{"formula": "BiPtSbO6", "sg": "P-31c", "case": "at 600 K", "xc": "r2SCAN", "median MFP of heat-carrying phonons [nm]": 15, "κ-weighted median phonon speed [km/s]": 2.2, "κ-weighted median phonon relaxation time [ps]": 7.5}
{"formula": "CdBeO₂", "sg": "No. 33", "case": "600 K", "xc": "r2SCAN", "median MFP of heat-carrying phonons [nm]": 22, "κ-weighted median phonon speed [km/s]": 2.5, "κ-weighted median phonon relaxation time [ps]": 8.6}
{"formula": "Mg₂VN₃", "sg": "No. 36", "case": "600 K", "xc": "r2SCAN", "median MFP of heat-carrying phonons [nm]": 30, "κ-weighted median phonon speed [km/s]": 4.5, "κ-weighted median phonon relaxation time [ps]": 6.0}
{"formula": "iron orthotitanate", "sg": "No. 15", "case": "300 K", "xc": "r2SCAN+U", "median MFP of heat-carrying phonons [nm]": 24, "κ-weighted median phonon speed [km/s]": 3.1, "κ-weighted median phonon relaxation time [ps]": 7.0}
{"formula": "Sr2CuO2I2", "sg": "I4/mmm", "case": "at 600 K", "xc": "r2SCAN+rVV10", "median MFP of heat-carrying phonons [nm]": 10, "κ-weighted median phonon speed [km/s]": 2.1, "κ-weighted median phonon relaxation time [ps]": 4.4}
{"formula": "antiperovskite Ca₃BiN", "case": "600 K", "xc": "r2SCAN", "median MFP of heat-carrying phonons [nm]": 3.8, "κ-weighted median phonon speed [km/s]": 2.6, "κ-weighted median phonon relaxation time [ps]": 3.3}
{"formula": "PbMn₂SnO₈", "sg": "No. 65", "case": "300 K", "xc": "r2SCAN+U", "median MFP of heat-carrying phonons [nm]": 40, "κ-weighted median phonon speed [km/s]": 3.4, "κ-weighted median phonon relaxation time [ps]": 13}
{"formula": "Ca3Lu4O9", "sg": "R3", "case": "at 300 K", "xc": "r2SCAN", "median MFP of heat-carrying phonons [nm]": 55, "κ-weighted median phonon speed [km/s]": 2.8, "κ-weighted median phonon relaxation time [ps]": 14}
{"formula": "AuRhS₂", "sg": "No. 15", "case": "600 K", "xc": "r2SCAN", "median MFP of heat-carrying phonons [nm]": 17, "κ-weighted median phonon speed [km/s]": 2.3, "κ-weighted median phonon relaxation time [ps]": 7.5}
{"formula": "Sr₄CaTe₅", "sg": "No. 139", "case": "600 K", "xc": "r2SCAN+rVV10", "median MFP of heat-carrying phonons [nm]": 13, "κ-weighted median phonon speed [km/s]": 1.8, "κ-weighted median phonon relaxation time [ps]": 6.7}
{"formula": "DyPtSb", "sg": "No. 216", "case": "600 K", "xc": "r2SCAN", "median MFP of heat-carrying phonons [nm]": 13, "κ-weighted median phonon speed [km/s]": 1.8, "κ-weighted median phonon relaxation time [ps]": 5.9}
{"formula": "SrMnIrO₆", "sg": "No. 149", "case": "300 K", "xc": "r2SCAN+U", "median MFP of heat-carrying phonons [nm]": 29, "κ-weighted median phonon speed [km/s]": 2.6, "κ-weighted median phonon relaxation time [ps]": 12}